DFT results

* Ba3SrZn2W2O12 (R3m): r²SCAN (remark: signs depend on the cell's orientation) Pockels coefficient r22 0.60 pm/V, Pockels coefficient r33 -0.55 pm/V, Pockels coefficient r51 0.53 pm/V, Pockels coefficient r13 0.34 pm/V
* As₂TeSe₂ (#160): r2SCAN and r2SCAN+rVV10 (remark: signs depend on the cell's orientation) Pockels coefficient r51 -14.8 pm/V, Pockels coefficient r33 -7.75 pm/V, Pockels coefficient r22 3.47 pm/V, Pockels coefficient r13 -0.25 pm/V
* ZnBeS₂ (#8): r²SCAN (remark: signs depend on the cell's orientation) Pockels coefficient r51 -0.40 pm/V, Pockels coefficient r21 0.27 pm/V, Pockels coefficient r62 0.27 pm/V, Pockels coefficient r13 -0.25 pm/V
* Cs2Te3 (Cmc21): r2SCAN and r2SCAN+rVV10 (remark: signs depend on the cell's orientation) Pockels coefficient r33 48.9 pm/V, Pockels coefficient r51 41.6 pm/V, Pockels coefficient r13 36.2 pm/V, Pockels coefficient r42 2.46 pm/V, Pockels coefficient r23 1.58 pm/V
* Bi2GeO5 (Cmc21): r²SCAN (remark: signs depend on the cell's orientation) Pockels coefficient r23 8.91 pm/V, Pockels coefficient r42 7.01 pm/V, Pockels coefficient r33 4.66 pm/V, Pockels coefficient r13 3.95 pm/V, Pockels coefficient r51 2.20 pm/V
* Rb₅Li₆B₁₁O₂₂ (#5): r²SCAN (remark: signs depend on the cell's orientation) Pockels coefficient r63 0.05 pm/V, Pockels coefficient r32 0.04 pm/V
* In₂Te₂Se (#9): r2SCAN and r2SCAN+rVV10 (remark: signs depend on the cell's orientation) Pockels coefficient r51 2.35 pm/V, Pockels coefficient r42 2.26 pm/V, Pockels coefficient r31 1.88 pm/V, Pockels coefficient r53 1.03 pm/V
* Rb₂Bi₂(SeO₃)₃F₂ (#8): r²SCAN (remark: signs depend on the cell's orientation) Pockels coefficient r13 2.47 pm/V, Pockels coefficient r51 2.16 pm/V, Pockels coefficient r11 -0.81 pm/V, Pockels coefficient r33 0.50 pm/V
* K4BaSi3O9 (Ama2): r²SCAN (remark: signs depend on the cell's orientation) Pockels coefficient r33 1.04 pm/V, Pockels coefficient r13 -0.61 pm/V, Pockels coefficient r23 -0.56 pm/V, Pockels coefficient r51 -0.45 pm/V, Pockels coefficient r42 -0.40 pm/V
* AgBSe₂ (#122): r²SCAN (remark: signs depend on the cell's orientation) Pockels coefficient r41 -2.73 pm/V, Pockels coefficient r63 -1.56 pm/V
* Mg₂ZrSnO₆ (#146): r²SCAN (remark: signs depend on the cell's orientation) Pockels coefficient r33 3.83 pm/V, Pockels coefficient r13 -2.05 pm/V, Pockels coefficient r22 -1.11 pm/V, Pockels coefficient r11 0.56 pm/V, Pockels coefficient r41 0.38 pm/V, Pockels coefficient r51 0.18 pm/V